Calculated properties

BaPt4Cd [F-43m] (+2% biaxial strain in (001), no Poisson relaxation) was studied in HSE06 (remark: without LO-TO splitting), where its highest phonon wavenumber at q = 0 (without LO–TO splitting) equals 177 cm^-1.
SrSbO2Cl [Cmcm] was studied in r2SCAN (remark: without LO-TO splitting), where its highest phonon wavenumber at q = 0 (without LO–TO splitting) equals 607 cm^-1.
Within r2SCAN, SrCuMnSe3 [P21/m] (remark: has imaginary modes; without LO-TO splitting) is found to have a highest phonon wavenumber at q = 0 (without LO–TO splitting) of 220 cm^-1.
Within B3LYP, InGa3AlP5 [R3m] (remark: without LO-TO splitting) is found to have a highest phonon wavenumber at q = 0 (without LO–TO splitting) of 444 cm^-1.